Calculated properties

formula, symmetry, method, calculated difference between the direct and fundamental G0W0 band gaps without excitonic effects [eV]
hexagonal BaSi4O9, P-6c2, G₀W₀@r2SCAN, 0.22